Calculated properties

LiLu₂AuO₂Te₂ (P4̄m2) by GGA-PBEsol → unit-cell volume (8 atoms) 148.5 Å³, volume per atom 18.56 Å³